Calculated properties

Q: What does DFT (r2SCAN) give for SnTaS2 (space group P63/mmc)?
A: The n(Sn 5s) per atom summed over filled states is 1.7, the occupied Sn 5s band centre relative to E$_F$ is -6.57 eV, the n(Sn 5p) per atom summed over filled states is 2.1, the occupied Sn 5p band centre relative to E$_F$ is -3.64 eV, the n(Ta 5d) per atom summed over filled states is 4.0 and the n(S 3p) per atom summed over filled states is 4.5.

Task: estimate the DFT (r2SCAN) result for RbKTi₄(PO₄)₆ (space group R3̄, No. 148).
Answer: E_above_hull 0.0 meV atom⁻¹, cohesive energy (E$_{coh}$) 5.81 eV per atom and D$_{calc}$ 3.14 g/cm3

Task: estimate the DFT (r2SCAN) result for CrPd$_2$Au$_6$ (space group C2/m).
Answer: chromium electric field gradient (V$_{zz}$) 0.69 ×10²¹ V/m², EFG asymmetry (Cr) 0.32, unsigned quadrupole coupling constant (QCC) of Cr 2.51 MHz, highest-frequency Cr NQR line 1.28 MHz, palladium electric field gradient (V$_{zz}$) -2.31 ×10²¹ V/m² and EFG asymmetry (Pd) 0.09

Task: estimate the DFT (r2SCAN) result for Rh$_2$CuGa (space group Fm$\bar{3}$m).
Answer: volume 13.1 A^3/atom

Q: What does r2SCAN+rVV10 with HSE06 band edges give for Fm-3m NaCl(110) on P-4m2 Ga2AsP(112) [zincblende (110)], fit 3?
A: The valence band step from Ga$_2$AsP to NaCl is -3.88 eV and the conduction band step from Ga$_2$AsP to NaCl is 1.05 eV.

Q: What does DFT-LDA give for Ge$_5$HfN$_8$ (space group R$\bar{3}$m)?
A: The calculated minimum direct energy gap is 1.132 eV.

Task: estimate the DFT (PBEsol) result for Ti$_2$ZrTaW$_4$Si$_4$ (space group Amm2).
Answer: density of states within about 0.4 eV of the Fermi energy 0.706 states/eV per atom, modulus of rigidity (Hill average) 119.9 GPa, modulus of elasticity (Hill average) 305.1 GPa, polycrystalline Poisson's ratio ν (Hill average) 0.272, speed of sound (longitudinal, polycrystalline) 5.854 km/s and polycrystalline transverse sound velocity 3.274 km/s

Task: estimate the hybrid DFT (HSE06) result for Cs$_4$Mn$_3$F$_{10}$ (space group I4/mmm).
Answer: magnitude of the largest Mn magnetic moment within atomic spheres 4.31 μ_B

Q: What does r2SCAN with spin–orbit coupling give for Sc3TlC (space group Pm-3m) (remark: The undoped crystal's own electrons and holes change the coefficient by 10 μV/K or more up to 10²⁰ per cm³ at 300 K, up to 10²⁰ at 600 K and up to 10²¹ at 900 K, and the second set's often at heavier doping and lower temperature too. Those values, of which some even have their sign reversed, hang on the overlap, and on giving electrons and holes the same relaxation time. r2SCAN can close a real gap. HSE06 gives these bands no gap)?
A: The ratio of electrical conductivity to relaxation time at room temperature without doping is 4.2 ×10¹⁸ per Ω m s, the ratio of electrical conductivity to relaxation time at 600 K without doping is 8.2 ×10¹⁸ per Ω m s and the ratio of electrical conductivity to relaxation time at 900 K without doping is 14 ×10¹⁸ per Ω m s.

Q: What does DFT (r2SCAN) give for HfZrAs$_2$Se$_2$ (space group Imm2)?
A: The hafnium electric field gradient (V$_{zz}$) is -8.14 ×10²¹ V/m², the EFG asymmetry (Hf) is 0.57, the unsigned quadrupole coupling constant (QCC) of Hf is 663 MHz, the highest-frequency Hf NQR line is 137 MHz, the zirconium electric field gradient (V$_{zz}$) is -3.14 ×10²¹ V/m² and the EFG asymmetry (Zr) is 0.43.

Q: What does r2SCAN with spin–orbit coupling give for holes in W$_2$SeS$_3$ (space group Pm) (remark: The undoped crystal's own electrons and holes change the coefficient by 10 μV/K or more up to 10¹⁸ per cm³ at 900 K, and the second set's often at heavier doping and lower temperature too. Those values hang on the gap, and on giving electrons and holes the same relaxation time. r2SCAN usually makes a gap too narrow. HSE06 gives these bands a gap of 1.39 eV)?
A: The peak relaxation-time-normalized power factor at room temperature with S at least 100 μV K⁻¹ in absolute value is 3.5 ×10¹⁰ W/(m K² s), the peak relaxation-time-normalized power factor at 600 K with S at least 100 μV K⁻¹ in absolute value is 10 ×10¹⁰ W/(m K² s) and the peak relaxation-time-normalized power factor at 900 K with S at least 100 μV K⁻¹ in absolute value is 27 ×10¹⁰ W/(m K² s).

Task: estimate the r2SCAN with spin–orbit coupling result for holes in AgCuGa2Te2Se2 (space group C2) (remark: The undoped crystal's own electrons and holes change the coefficient by 10 μV/K or more up to 10¹⁸ per cm³ at 600 K and up to 10¹⁹ at 900 K, and the second set's often at heavier doping and lower temperature too. Those values, of which some even have their sign reversed, hang on the gap, and on giving electrons and holes the same relaxation time. r2SCAN usually makes a gap too narrow. HSE06 gives these bands a gap of 1.07 eV).
Answer: peak relaxation-time-normalized power factor at room temperature 7.3 ×10¹⁰ W/(m K² s), peak relaxation-time-normalized power factor at 600 K 26 ×10¹⁰ W/(m K² s) and peak relaxation-time-normalized power factor at 900 K 44 ×10¹⁰ W/(m K² s)

Q: What does MACE-MPA-0 (machine-learned potential) give for TaNbCo$_6$ (space group Pmm2)?
A: The lowest optical phonon frequency at Γ (imaginary shown as negative) is 87.47 1/cm.

Q: What does DFT (r2SCAN) give for Pd$_{15}$PtSn$_4$ (space group P4/mmm)?
A: The ratio of absorption cross-section to particle volume for a small sphere suspended in water at wavelengths of 400 to 700 nm is 15 μm²/μm³ and the ratio of absorption cross-section to particle volume for a small sphere suspended in water at wavelengths of 700 to 1350 nm is 3.5 μm²/μm³.

Task: estimate the DFT (r2SCAN) result for SrIrAl$_6$ (space group P4/mmm).
Answer: ⟨q$_{Bader}$⟩(Sr) 1.29 e, ⟨q$_{Bader}$⟩(Ir) -4.50 e and ⟨q$_{Bader}$⟩(Al) 0.53 e

Q: What does DFT (r2SCAN) give for Na$_3$Cd$_2$AuO$_6$ (space group C2/m)?
A: The volume is 12.5 A^3/atom.

Task: estimate the DFT (r2SCAN) result for WMo$_4$ReC$_6$ (space group P$\bar{6}$2m).
Answer: shear elastic modulus 285.4 GPa and Young's modulus (Y) 687 GPa

Q: What does r2SCAN+rVV10 give for CrTi2Te6 (space group C2/m)?
A: The DOS at the Fermi level (SOC included) is 0.24 per eV per atom.

Q: What does HSE06+D3(BJ) give for As$_2$S$_2$Se (space group R3m) (with the lattice vectors of Sb$_2$S$_2$Se)?
A: The calculated minimum direct energy gap is 1.098 eV.

Task: estimate the r2SCAN+rVV10 result for RbYSnS3 (space group Pnma).
Answer: n(Rb 4p) per atom summed over filled states 6.0, DOS-weighted average of E − E$_{VBM}$ over occupied Rb 4p states -11.28 eV, n(Y 4d) per atom summed over filled states 1.7, n(Sn 5s) per atom summed over filled states 1.6, DOS-weighted average of E − E$_{VBM}$ over occupied Sn 5s states -6.24 eV and n(Sn 5p) per atom summed over filled states 2.0

Q: What does HSE06 with spin–orbit coupling give for ZnSe0.6875Te0.3125/Hg0.3125Zn0.6875S on GaAs(001)?
A: The conduction band step from ZnSe$_{0.6875}$Te$_{0.3125}$ to Hg$_{0.3125}$Zn$_{0.6875}$S is -0.704 eV, the valence band step from Hg$_{0.3125}$Zn$_{0.6875}$S to ZnSe$_{0.6875}$Te$_{0.3125}$ is 0.841 eV, the calculated band gap of ZnSe$_{0.6875}$Te$_{0.3125}$ is 1.835 eV and the calculated band gap of Hg$_{0.3125}$Zn$_{0.6875}$S is 1.971 eV.

Q: What does DFT (PBEsol) give for ZnSiPSb (space group Cc) (biaxial ε$_∥$ = +0.75%, (001) plane) (remark: doubtful)?
A: The total (electronic + ionic) dielectric constant is 15.8.

Q: What does r2SCAN+rVV10 with HSE06 band edges give for cubic AlAs(110) covered by trigonal SrMg$_2$Bi$_2$(0001)?
A: The valence band step from AlAs to SrMg$_2$Bi$_2$ is 1.33 eV and the conduction band step from AlAs to SrMg$_2$Bi$_2$ is -0.0889 eV.

Task: estimate the DFT (r2SCAN) result for CoIrSb2O8 (space group P-1) (+1.5% biaxial strain in the (010) plane).
Answer: relative change in the (010) interplanar spacing -0.817 %